First-principles data

formula  symmetry  case  method  remark  result
CrInCuS4  Imma  -  r²SCAN  -  Cu 3d contribution to N(EF) in states per eV per Cu atom 0.73; In 5s contribution to N(EF) in states per eV per In atom 0.007; In 5p contribution to N(EF) in states per eV per In atom 0.036; Cr 3d contribution to N(EF) in states per eV per Cr atom 0.28; S 3p contribution to N(EF) in states per eV per S atom 0.50
IrSc2  Fd-3m  -  AM05  doubtful: it includes the strain energy of another functional's geometry  enthalpy of formation -0.7 eV/atom
C2H3O7PU  P21/c  -  r2SCAN+rVV10  -  hole effective mass along the b axis 21 m₀
Ta6YC3S6  C2/m  -  r²SCAN  -  bulk elastic modulus 121 GPa
ordered SrGa0.75Al0.25  Pmm2  -  r²SCAN  -  density of states at the Fermi energy 0.80 per eV per atom
ferrous molybdate  Cmmm  -  r2SCAN+U  -  magnetic moment per atom 0.0 μB/atom
AlSnSe3  P-31m  on the lattice of InSnSe3  LDA  -  frequency of the lowest Γ-point optical mode (negative values denote imaginary frequencies) 44.26 cm-1
ordered TaTe1.25S0.75  Cm  -  HSE06  -  calculated band gap Eg 0.0 eV
Co2P2O7  P21/c  -  r2SCAN+U  -  bulk elastic modulus 120 GPa
GaZnBa  Imm2  -  r²SCAN  -  C11 71.0 GPa; C12 19.4 GPa; C13 26.3 GPa; C22 57.0 GPa; C23 21.8 GPa; C33 31.7 GPa
NiTiTaO6  P42nm  -  r2SCAN+U  -  CBM effective mass 12.00 m₀
MnMg3O4  Cmmm  -  r2SCAN+U shifted to the HSE06 gap  -  refractive index n (λ → ∞) 1.79; high-frequency dielectric constant 3.21; n(589 nm) 1.82; Δn (long-wavelength limit) 0.004; optical birefringence at 589 nm 0.005; Vd 47
BaSb2Al2O7  R32  uniaxial ε_[11-20] = +2.4%, ε⊥ = 0  r²SCAN  -  static dielectric constant ε0 9
SbP4O12  P-1  -  r²SCAN  -  effective mass of conduction electrons along a direction inclined 10° to the reciprocal lattice vector a* 1.4 m₀; me* at 19° from c 2.8 m₀; electron effective mass at 24° from the normal to the ac plane 5.7 m₀
fcc Pt(111) covered by monoclinic TaSe3(10-1)  -  -  r2SCAN+rVV10  -  work of separation 1.06 J m-2; shortest interfacial contact distance 2.34 angstrom; contact potential difference -0.632 eV
Tl2NaRbI4  P2/m  -  r2SCAN+rVV10  -  energy above the convex hull 37 meV per atom; cohesive energy per atom 2.68 eV/atom; crystal density 5.10 g/cm3; formation energy with SOC -1.070 eV/atom
AgTiF5  Immm  electrons  r2SCAN + SOC  -  max. power factor/τ (T = 300 K) 12 ×10¹⁰ W/(m K² s); max. power factor/τ (T = 600 K) 23 ×10¹⁰ W/(m K² s); max. power factor/τ (T = 900 K) 31 ×10¹⁰ W/(m K² s)
Ag3NiY2  Pmm2  -  r²SCAN  -  Y 4d contribution to N(EF) in states per eV per Y atom 1.11; Ni 3d contribution to N(EF) in states per eV per Ni atom 0.49; Ag 4d contribution to N(EF) in states per eV per Ag atom 0.047
Ba2ScAlO5  Imma  -  HSE06  -  calculated Eg^dir 4.734 eV
AlBAs2 (11-20)  R3m  film thickness 9.2 Å  PBEsol  -  surface ionization potential (IP) 5.0 eV
Al3Pd2La  P6/mmm  -  r²SCAN  -  unscreened Drude plasma energy 5.57 eV; lowest of the three principal unscreened plasma energies 5.15 eV; lowest-energy plasmon 14.59 eV; percentage of solar radiation absorbed by an opaque slab 41 %; daylight transmission at 10 nm thickness 31 %; width of the hyperbolic frequency range 0.00 eV
Cs3P2  C2/c  -  r2SCAN+rVV10  -  plasma frequency ωp 0.89 eV; RMS Fermi velocity 1.78 ×10⁵ m/s; interconnect figure of merit ρλ 118 ×10⁻¹⁶ Ω m²; smallest intraband plasma frequency 0.68 eV; maximum plasma energy ħω_p 1.17 eV; ρλ product along the best axis 75.2 ×10⁻¹⁶ Ω m²
BaRhIr2Ga4  R-3m  -  r²SCAN  -  average volume of barium atoms by Bader partitioning 28.4 Å3; average volume of rhodium atoms by Bader partitioning 15.4 Å3; average volume of iridium atoms by Bader partitioning 23.6 Å3; average volume of gallium atoms by Bader partitioning 14.6 Å3
Cd3Se2S  Cc  -  r2SCAN+rVV10  -  C11 82.3 GPa; C12 46.8 GPa; C13 41.9 GPa; C22 82.2 GPa; C23 42.1 GPa; C33 87.0 GPa